At the r²SCAN level, Sn2Si3Ge3 [Cm] shows a mean separation ⟨d⟩ between silicon and its 4 closest neighbors of 2.429 Å and a mean separation ⟨d⟩ between germanium and its 4 closest neighbors of 2.534 Å.

At the r²SCAN level, SrGeV2O8 [C2/c] shows a one-dimensional rms displacement of Sr atoms at 298 K of 0.097 Å, a one-dimensional rms displacement of Ge atoms at 298 K of 0.071 Å, a one-dimensional rms displacement of V atoms at 298 K of 0.074 Å and a one-dimensional rms displacement of O atoms at 298 K of 0.098 Å.

At the r2SCAN+rVV10 level, MoTeS [R3m] shows an electric field gradient Vzz at S of -4.76 ×10²¹ V/m², a ηQ(S) of 0.00, an unsigned quadrupole coupling constant (QCC) of S of 7.98 MHz and a highest nuclear quadrupole resonance frequency of sulfur of 3.99 MHz.

According to r²SCAN, Sc2CO [Pmmn] has a ratio of bulk modulus to shear modulus of 1.32, a P-wave velocity VP of 9.24 km s⁻¹, a shear wave velocity of 5.67 km s⁻¹, a Debye sound velocity vD of 6.26 km s⁻¹, a Debye temperature TD of 815 K and a κL,min of 2.2 W m⁻¹ K⁻¹.

At the r2SCAN+rVV10 level, Th2Cs2S5 [Cmce] shows an average volume per atom of 29.0 Å^3/atom.

According to r2SCAN+D3(BJ)+SOC, C3F3BrN2S3 [P2_1/m] (remark: doubtful) has a harmonic average of the effective mass of holes over crystal directions of 2.562 m₀.

At the r²SCAN level, CoLa2 [Pnma] shows a volume-specific absorption cross-section σ_abs/V of a small sphere in H₂O (400–700 nm) of 12 μm²/μm³ and a volume-specific absorption cross-section σ_abs/V of a small sphere in H₂O (700–1350 nm) of 4.6 μm²/μm³.

According to r²SCAN, Fe2MoGe3 [Pmc2_1] has a Mo 4d PDOS at EF (states/eV/Mo atom) of 0.59, a Fe 3d PDOS at EF (states/eV/Fe atom) of 0.53, a Ge 4s PDOS at EF (states/eV/Ge atom) of 0.025 and a Ge 4p PDOS at EF (states/eV/Ge atom) of 0.13.

According to r2SCAN+rVV10, amorphous Ge6Se60Te34 (remark: a learned potential made the glass) has a harmonic specific heat at 500 K of 0.258 J/g·K and a harmonic specific heat at 600 K of 0.260 J/g·K.

At the r2SCAN+rVV10 level, P4/mmm TiAlN2(110) [rock salt (100)] on Fm-3m TiN(100), fit 2 shows a work per unit area to separate the interface into two free surfaces of 3.65 J/m^2, a shortest interatomic distance across the interface of 1.97 Å and a work function difference (film minus the substrate) of -0.310 eV.

According to r2SCAN + spin-orbit coupling, ZrAs2 [Pnma] (remark: The undoped crystal's own electrons and holes change the coefficient by 10 μV/K or more up to 10²⁰ per cm³ at 300 K, up to 10²¹ at 600 K and up to 10²¹ at 900 K, and the second set's often at heavier doping and lower temperature too. Those values, of which some even have their sign reversed, hang on the overlap, and on giving electrons and holes the same relaxation time. r2SCAN can close a real gap. HSE06 gives these bands no gap) has an intrinsic Seebeck coefficient along the a axis at 300 K of -35 uV/K, an intrinsic Seebeck coefficient along the a axis at 600 K of -49 uV/K, an intrinsic Seebeck coefficient along the a axis at 900 K of -49 uV/K, an intrinsic b-axis thermopower at 300 K of 9 uV/K, an intrinsic b-axis thermopower at 600 K of 18 uV/K and an intrinsic b-axis thermopower at 900 K of 21 uV/K.

According to r²SCAN, B2 CoTi [Pm-3m] has a plasma frequency anisotropy ωp,mid/ωp,max along the principal axes of 1, a flat-surface absorptance averaged over the solar spectrum of 49 %, a luminous transmittance in daylight (10 nm film) of 21 %, a quasi-static Q_LSPR (−ε1/ε2) at 633 nm of 0.00, a reflectance (633 nm) of 47 % and a difference in reflectivity between polarization directions at a wavelength of 633 nm of 0 points.

According to r2SCAN+U+rVV10 shifted to the HSE06 gap, C18H30Ni2O24Zn [C2] has a refractive index in the long-wavelength limit of 1.69, an electronic contribution to the dielectric constant of 2.85, a RI at 589 nm of 1.72, a long-wavelength Δn of 0.273, a refractive-index anisotropy at 589 nm of 0.305 and a νd of 28.

At the r²SCAN level, Al2Se3 [Cc] (under biaxial strain of +1% in the (001) plane) shows a lowest q = 0 optical phonon frequency ν_opt (minus sign if imaginary) of 55.78 cm⁻¹, an average high-frequency dielectric constant of 5.279 and a polarization-averaged long-wavelength refractive index of 2.297.

At the r²SCAN level, Zn3Co4 [I4/mmm] shows a 450 nm reflectance of 54 %, a 550 nm reflectance of 66 %, a 633 nm reflectance of 67 % and a 650 nm reflectance of 67 %.

At the r2SCAN + spin-orbit coupling level, NaMn2VF8 [Cmmm] shows an orbital moment per V atom (M ∥ c) of -0.044 μ_B and a vanadium orbital moment m_orb for S ∥ a of -0.042 μ_B.

According to r²SCAN, GaBP2 [P3m1] has a calculated band gap of 0.42 eV.

According to r2SCAN with HSE06 band edges, interstitial N in Hf2ON2 [P1] (remark: further charges may be stable) has a no-phonon line energy for electron trapping by the defect in charge state 0 of 1.62 eV and a reorganisation energy λ for electron capture by a centre of charge 0 of 1.03 eV.

According to r2SCAN + spin-orbit coupling, VMoPt4 [Pmmm] has a magnetocrystalline anisotropy K of 0.42 MJ/m³ and an anisotropy energy E_ani of 0.23 meV per magnetic atom.

According to HSE06, NiMgO2 [Pmmm] (ε = -4.5% along [001], all other strain components zero) has a mean distance to the closest neighbouring atom of 1.994 Å, a shortest Mg nearest-neighbour distance of 1.994 Å and a longest Mg bond length in the first coordination shell of 2.092 Å.

At the HSE06 level, SnGaSr2S5 [Cmc2_1] shows a calculated band gap of 0.00 eV.

At the r2SCAN+rVV10 level, CuRhBa2 [P6_3/mmc] shows a bulk elastic modulus of 23 GPa.

At the PET-OMat-S (machine-learned potential) level, Al3CoLa3Si2 [P-62m] shows an average volume per atom of 21.4 Å^3/atom.

At the r²SCAN level, Cu3Ce3Sb4 [I-43d] (temperature: 600 K) shows a cutoff frequency for 50% of the phonon heat transport in 100 nm grains of 48 cm⁻¹ and a cutoff frequency for 90% of the phonon heat transport in 100 nm grains of 117 cm⁻¹.